crystal  space group  method  result
CaPdBr₅  C2/c  HSE06  volume of the unit cell (Z = 4) 872.4 Å³
Ag₂Bi₃  P-3m1  r²SCAN  volume of the unit cell (Z = 1) 137.6 Å³; volume per atom 27.51 Å³
Ag₃In₂Sn₂  C2/m  PET-MAD-S 1.6 (machine-learned potential)  volume of the unit cell 323.2 Å³; number of formula units Z 2; volume per atom 23.09 Å³
fluorite-type NiSi₂  -  GGA-PBEsol  volume of the unit cell 156.7 Å³; number of atoms in the cell 12; volume per atom 13.06 Å³
Ba₂Zn₇Tl  P-4m2  PET-OMat-S (machine-learned potential)  volume of the unit cell (10 atoms) 241.0 Å³
Ta₂S₅  Cmmm  r²SCAN  volume of the unit cell (Z = 2) 344.4 Å³; volume per atom 24.60 Å³
Au3Al2GaSe6  C2/m  PET-OMat-S (machine-learned potential)  volume of the unit cell (Z = 2) 577.4 Å³
alpha-MnMoO₄  C2/m  r2SCANh  volume of the unit cell 680.6 Å³; number of formula units Z 8
Li₃Ge  Immm  LDA  volume of the unit cell 112.4 Å³; number of atoms in the cell 8; volume per atom 14.06 Å³
PdMnSi  P-62m  GGA-PBEsol  volume of the unit cell (Z = 3) 119.0 Å³; volume per atom 13.23 Å³
Na₂LiTaS₄  P-42m  r²SCAN  volume of the unit cell (8 atoms) 288.7 Å³; volume per atom 36.09 Å³
In₄PO₄I  C2/m  r²SCAN  volume of the unit cell (Z = 2) 378.4 Å³; volume per atom 18.92 Å³
palmierite-type Ba₃Nb₂O₈  -  r²SCAN  volume of the unit cell (hexagonal axes) 680.2 Å³; number of formula units Z 3
BaPd₂In₅  Immm  r²SCAN  volume of the unit cell (Z = 2) 392.6 Å³
ordered Si₀.₅Ge₂.₅N₄  I-4  GGA-PBEsol  volume of the unit cell (28 atoms) 308.1 Å³
CdHg₄Se₃Te₂  Cm  B3LYP  volume of the unit cell (20 atoms) 673.2 Å³